First-principles data

CuSe3O9 [Cc] by DFT-r2SCAN => energy above the ground-state hull 76 meV atom⁻¹, cohesive energy (E_coh) 3.42 eV atom⁻¹, density ρ 3.65 g/cm^3
monoclinic Hg2P2Se6 [C2/c] by r²SCAN+rVV10 => energy above the ground-state hull 0.0 meV atom⁻¹, cohesive energy (E_coh) 2.67 eV atom⁻¹, density ρ 6.11 g/cm^3, formation energy with SOC -0.190 eV atom⁻¹; vs observed: density = 6.2 g/cm³ (monoclinic, calculated from X-ray cell)
orthorhombic BaSrCdAs2 (barium strontium cadmium arsenide) [Cmc21] by r²SCAN+rVV10 => energy above the ground-state hull 0.0 meV atom⁻¹, cohesive energy (E_coh) 3.51 eV atom⁻¹, density ρ 5.38 g/cm^3
Rb2CaCd2O4 [C2/m] by DFT-r2SCAN => energy above the ground-state hull 29 meV atom⁻¹, cohesive energy (E_coh) 3.56 eV atom⁻¹, density ρ 4.90 g/cm^3